First-principles data

Zr3Si [Pnma]
functional: DFT (r2SCAN)
plasma frequency: 2.25 eV
rms Fermi velocity: 2.28 ×10⁵ m/s
resistivity times mean free path: 23.8 ×10⁻¹⁶ Ω m²
lowest plasma frequency: 1.83 eV
highest plasma frequency: 2.50 eV
resistivity times mean free path along best axis: 19.7 ×10⁻¹⁶ Ω m²

SrCaFeNbO6 [Cc]
functional: hybrid DFT (HSE06)
theoretical least direct gap: 3.25 eV

Heusler MnRu₂Sb
functional: SevenNet-l3i5 (machine-learned potential)
lowest optical phonon at the zone centre (negative if imaginary): 106.2 cm⁻¹

ordered Hf₀.₅Ti₀.₅N [P4/mmm, no. 123], at 600 kelvin
functional: DFT (r2SCAN)
median free path (heat carriers): 38 nm
median speed (heat carriers): 3.1 km/s
median lifetime (heat carriers): 14 ps